formula	space group	case	theory	remark	result
Ca3Al on SiO2	-	-	r2SCAN meta-GGA	a learned potential made the glass	effective work function 2.891 eV; work function of the parted electrode 2.758 eV
CaSnO2S	P4mm	-	r2SCAN meta-GGA	signs depend on the cell's orientation	Pockels coefficient (r33) 4.10 pm/V; Pockels coefficient (r13) 1.82 pm/V; Pockels coefficient (r51) 1.73 pm/V
stillwellite-type strontium borophosphate	-	at 300 K	r2SCAN meta-GGA	-	lattice thermal conductivity (a) 0.95 W/(m K); lattice thermal conductivity (b) 0.95 W/(m K); lattice thermal conductivity (c) 3.4 W/(m K)
HfMn3	P3m1	-	r2SCAN meta-GGA	-	nearest neighbours (Mn–Mn) 2.49 Å; nearest neighbours (Hf–Mn) 2.94 Å
NaFe3V3O12	P1	-	r2SCAN+U	-	effective density of valence states at 300 K 7.4e+20 per cm³; distance to the next valence band of its spin 1.33 eV; distance to the valence top of the other spin 0.11 eV
GdHTe	P-6m2	155Gd nuclear gamma resonance (NGR) spectrum	r2SCAN meta-GGA	-	isomer shift against a source in SmPd3 (Gd) 0.64 mm/s; quadrupole coupling (Gd) 2.08 mm/s; field gradient Vzz (Gd) 4.73 ×10²¹ V/m²; field gradient's asymmetry (Gd) 0.00
YRuO4	P21/c	-	HSE06 hybrid DFT	-	computed band gap 1.89 eV
ordered Ga0.2Al0.8P0.2As0.8	R3m	on the lattice of InAl4PAs4	SCAN	-	hole mass (harmonic mean over directions) 0.226 m_e